## Ag2HgI4 (space group I-4, tetragonal), (110) face, top layer a half layer of AgI2, then I, from the bulk band edges
r2SCAN+rVV10 results
surface EA: 4.93 eV

## Si2SnGe (space group P-4m2), 2 + 2 superlattice
MACE-MPA-0 (machine-learned potential) results
bulk modulus B_0: 69 GPa

## Sr3MnBr8 (space group C222, orthorhombic)
r2SCAN+U+rVV10 results
depth of the other spin channel's band edge below the valence band maximum: 0.51 eV
E_CBM(opposite spin) − E_CBM: 0.07 eV

## Ba3Al2In4 (space group C2/m, monoclinic), external pressure of 1.5 GPa
SevenNet-l3i5 (machine-learned potential) results
cell volume per atom: 31.5 Å³ per atom

## NbFe4Si2 (space group P4_2/mnm, tetragonal)
r2SCAN results
ε_1 at 633 nm: 2.7
imaginary dielectric function ε_2(633 nm): 24

## Bi2CoMnO6 (space group C2/c, monoclinic)
r2SCAN+U results
cell volume per atom: 11.9 Å³ per atom

## SrCo2F6 (space group P-31m, trigonal), at T = 300 K
r2SCAN+U results
100 × F_cubic/F_harmonic at classical thermal displacements: 23
four-phonon percentage of the total scattering rate of heat-carrying phonons: 12
off-diagonal contribution to lattice thermal conductivity in percent: 10

## BaMgNi5P2 (space group P4/mmm), -0.5% uniaxial strain along [110]
mBEEF results
density of electronic states g(E) within roughly 0.2 eV on either side of the Fermi level: 0.627 states/eV per atom

## GaAs
r2SCAN results
B/G: 1.52
longitudinal speed of sound: 5.08 km s⁻¹
transverse elastic wave velocity v_t: 3.01 km s⁻¹
v_m: 3.33 km s⁻¹
characteristic Debye temperature Θ: 350 K
lower limit of lattice thermal conductivity: 0.77 W/(m·K)
experimental value: longitudinal speed of sound = 5.2 km/s (293 K), transverse speed of sound = 3.35 km/s (single crystal, 300 K, piezoelectrically active shear mode), Debye temperature = 344 K (0 K)

## CaNi2Al3 (space group P6/mmm, hexagonal)
r2SCAN results
main component V_zz of the EFG tensor at Ca: 2.57 ×10²¹ V/m²
Ca-site field-gradient asymmetry parameter: 0.00
magnitude of the Ca quadrupole coupling constant: 2.53 MHz
highest nuclear quadrupole resonance frequency of calcium: 0.542 MHz
main component V_zz of the EFG tensor at Ni: 2.18 ×10²¹ V/m²
Ni-site field-gradient asymmetry parameter: 0.00

## CaIr3Sn7 (space group R-3c, rhombohedral)
r2SCAN results
E_form: -0.36 eV per atom

## Ti3GaO (space group Cmcm, orthorhombic)
r2SCAN results
remark: metallic, and in good metals electrons carry most of the heat
B/G: 2.06
longitudinal speed of sound: 6.95 km s⁻¹
transverse elastic wave velocity v_t: 3.78 km s⁻¹
v_m: 4.21 km s⁻¹
characteristic Debye temperature Θ: 528 K
lower limit of lattice thermal conductivity: 1.4 W/(m·K)